Simulation summary

Within r2SCAN, the 99Ru nuclear gamma resonance (NGR) spectrum of Ta-Ru-Rh compound Ta6Ru5Rh (#12) is found to have a mean isomer shift against Ru metal of 0.01 mm/s.

The 99Ru nuclear gamma resonance (NGR) spectrum of Fe-Ru-Al compound FeRu6Al5 (#71) was studied in r2SCAN, where its mean isomer shift against Ru metal equals -0.34 mm/s.

The 99Ru nuclear gamma resonance (NGR) spectrum of Sc-V-Ru compound Sc3VRu4 (#123) was studied in r2SCAN, where its mean isomer shift against Ru metal equals -0.06 mm/s.

Within r2SCAN, the 99Ru Mössbauer spectrum of TiTa2Ru3 (P4/mmm) is found to have a mean isomer shift against Ru metal of 0.01 mm/s.

The 99Ru nuclear gamma resonance (NGR) spectrum of Ta-Ru compound TaRu5 (#65) was studied in r2SCAN, where its mean isomer shift against Ru metal equals 0.04 mm/s.